* Ga2NiSc8 (C2/m): DFT-r2SCAN 4p orbital population per Ga atom (occupied states) 2.9, barycentre of the filled part of the Ga 4p band referenced to the Fermi energy -2.01 eV
* PbAu2P2 (Cmcm): DFT-r2SCAN 5d orbital population per Au atom (occupied states) 9.5, barycentre of the filled part of the Au 5d band referenced to the Fermi energy -5.01 eV, 6s orbital population per Pb atom (occupied states) 1.9, barycentre of the filled part of the Pb 6s band referenced to the Fermi energy -8.32 eV, 6p orbital population per Pb atom (occupied states) 2.4, barycentre of the filled part of the Pb 6p band referenced to the Fermi energy -2.78 eV
* Y3Ir2Al9 (Immm): DFT-r2SCAN 4d orbital population per Y atom (occupied states) 2.2, barycentre of the filled part of the Y 4d band referenced to the Fermi energy -2.42 eV, 5d orbital population per Ir atom (occupied states) 8.2, barycentre of the filled part of the Ir 5d band referenced to the Fermi energy -3.18 eV, 3p orbital population per Al atom (occupied states) 2.2, barycentre of the filled part of the Al 3p band referenced to the Fermi energy -3.39 eV
* GaSc4GeO (Cmcm): DFT-r2SCAN 3d orbital population per Sc atom (occupied states) 1.7, barycentre of the filled part of the Sc 3d band referenced to the Fermi energy -2.30 eV, 4s orbital population per Ga atom (occupied states) 1.3, barycentre of the filled part of the Ga 4s band referenced to the Fermi energy -6.49 eV, 4p orbital population per Ga atom (occupied states) 2.9, barycentre of the filled part of the Ga 4p band referenced to the Fermi energy -1.76 eV